Simulation summary

Crystal & Space group & Functional & Result \\
\hline
CrFe5Pt6 & Cmmm & r2SCAN meta-GGA & mean Bader charge (Cr) 1.05 e; mean Bader charge (Fe) 0.75 e; mean Bader charge (Pt) -0.80 e \\
GaCrNb & Amm2, No. 38 & r2SCAN meta-GGA & mean Bader charge (Nb) 0.64 e; mean Bader charge (Cr) -0.02 e; mean Bader charge (Ga) -0.61 e \\
ReMg₂Li₃O₆ & C2/m, No. 12 & r2SCAN meta-GGA & mean Bader charge (Li) 0.91 e; mean Bader charge (Mg) 1.75 e; mean Bader charge (Re) 2.47 e; mean Bader charge (O) -1.45 e \\
SrY2Se3 & Immm & r2SCAN+rVV10 & mean Bader charge (Sr) 1.38 e; mean Bader charge (Y) 1.73 e; mean Bader charge (Se) -1.61 e \\
Cu₂O₅P & Pnnm, No. 58 & r2SCAN meta-GGA & mean Bader charge (Cu) 1.35 e; mean Bader charge (P) 3.87 e; mean Bader charge (O) -1.31 e \\
InRu₄Ti₃ & R3̄m, No. 166 & r2SCAN meta-GGA & mean Bader charge (Ti) 1.46 e; mean Bader charge (Ru) -1.18 e; mean Bader charge (In) 0.34 e \\
AuK₂Sb & Cmcm, No. 63 & r2SCAN+rVV10 & mean Bader charge (K) 0.76 e; mean Bader charge (Au) -0.70 e; mean Bader charge (Sb) -0.81 e \\
Pt₂Ca₅Ge & I4/mcm, No. 140 & r2SCAN meta-GGA & mean Bader charge (Ca) 1.30 e; mean Bader charge (Pt) -1.99 e; mean Bader charge (Ge) -2.52 e \\
ZnAu₈Ag₂ & C2/m, No. 12 & r2SCAN meta-GGA & mean Bader charge (Ag) 0.26 e; mean Bader charge (Au) -0.16 e; mean Bader charge (Zn) 0.73 e \\
La₂SrSi₆ & P6/mmm, No. 191 & r2SCAN meta-GGA & mean Bader charge (Sr) 1.32 e; mean Bader charge (La) 1.41 e; mean Bader charge (Si) -0.69 e \\
CuPt₅Ti₆ & C2/m, No. 12 & r2SCAN meta-GGA & mean Bader charge (Ti) 1.36 e; mean Bader charge (Pt) -1.52 e; mean Bader charge (Cu) -0.57 e \\
Sr2YF8 & P-1 & r2SCAN meta-GGA & mean Bader charge (Sr) 1.73 e; mean Bader charge (Y) 2.42 e; mean Bader charge (F) -0.74 e \\
MgLaSb₂ & P4/nmm, No. 129 & r2SCAN+rVV10 & mean Bader charge (La) 1.43 e; mean Bader charge (Mg) 1.52 e; mean Bader charge (Sb) -1.47 e \\
La4Rh4Ge3 & C2/c & r2SCAN meta-GGA & mean Bader charge (La) 1.40 e; mean Bader charge (Rh) -1.01 e; mean Bader charge (Ge) -0.52 e \\
Ga₃CuSr₄ & Pmm2, No. 25 & r2SCAN meta-GGA & mean Bader charge (Sr) 1.26 e; mean Bader charge (Cu) -1.15 e; mean Bader charge (Ga) -1.30 e \\
UCe₄O₈S₂ & R3̄m, No. 166 & r2SCAN+rVV10 & mean Bader charge (Ce) 2.23 e; mean Bader charge (U) 2.83 e; mean Bader charge (O) -1.24 e; mean Bader charge (S) -0.91 e \\